Simulation summary

## cesium calcium magnesium fluoride (Cs₄CaMg₃F₁₂) in R3̄m, #166
r²SCAN results
square root of the per-axis mean-square displacement (MSD) of Cs at 0 K: 0.044 angstrom
square root of the per-axis mean-square displacement (MSD) of Ca at 0 K: 0.047 angstrom
square root of the per-axis mean-square displacement (MSD) of Mg at 0 K: 0.051 angstrom
square root of the per-axis mean-square displacement (MSD) of F at 0 K: 0.067 angstrom

## NiRhTeO6 in P42nm
r2SCAN+U results
square root of the per-axis mean-square displacement (MSD) of Ni at 0 K: 0.037 angstrom
square root of the per-axis mean-square displacement (MSD) of Rh at 0 K: 0.028 angstrom
square root of the per-axis mean-square displacement (MSD) of Te at 0 K: 0.027 angstrom
square root of the per-axis mean-square displacement (MSD) of O at 0 K: 0.053 angstrom

## Ba2Ta6O15(SeO3)2 in C2/m
r²SCAN results
square root of the per-axis mean-square displacement (MSD) of Ba at 0 K: 0.039 angstrom
square root of the per-axis mean-square displacement (MSD) of Ta at 0 K: 0.027 angstrom
square root of the per-axis mean-square displacement (MSD) of Se at 0 K: 0.037 angstrom
square root of the per-axis mean-square displacement (MSD) of O at 0 K: 0.061 angstrom

## Ge₂P₂S₆ in Pc, #7
r2SCAN+rVV10 results
square root of the per-axis mean-square displacement (MSD) of Ge at 0 K: 0.052 angstrom
square root of the per-axis mean-square displacement (MSD) of P at 0 K: 0.049 angstrom
square root of the per-axis mean-square displacement (MSD) of S at 0 K: 0.059 angstrom

## niobium cobalt boride (NbCoB₂) in Pnma, #62
r²SCAN results
square root of the per-axis mean-square displacement (MSD) of Nb at 0 K: 0.031 angstrom
square root of the per-axis mean-square displacement (MSD) of Co at 0 K: 0.036 angstrom
square root of the per-axis mean-square displacement (MSD) of B at 0 K: 0.054 angstrom

## Sr₃TiGe₂O₉ in P3̄m1, #164
r²SCAN results
square root of the per-axis mean-square displacement (MSD) of Sr at 0 K: 0.038 angstrom
square root of the per-axis mean-square displacement (MSD) of Ti at 0 K: 0.036 angstrom
square root of the per-axis mean-square displacement (MSD) of Ge at 0 K: 0.032 angstrom
square root of the per-axis mean-square displacement (MSD) of O at 0 K: 0.056 angstrom

## LaHBr₂ in P6₃/mmc, #194
r2SCAN+rVV10 results
square root of the per-axis mean-square displacement (MSD) of La at 0 K: 0.036 angstrom
square root of the per-axis mean-square displacement (MSD) of H at 0 K: 0.137 angstrom
square root of the per-axis mean-square displacement (MSD) of Br at 0 K: 0.048 angstrom

## Sr₃MgGeN₄ in Pnna, #52
r²SCAN results
square root of the per-axis mean-square displacement (MSD) of Sr at 0 K: 0.041 angstrom
square root of the per-axis mean-square displacement (MSD) of Mg at 0 K: 0.050 angstrom
square root of the per-axis mean-square displacement (MSD) of Ge at 0 K: 0.035 angstrom
square root of the per-axis mean-square displacement (MSD) of N at 0 K: 0.059 angstrom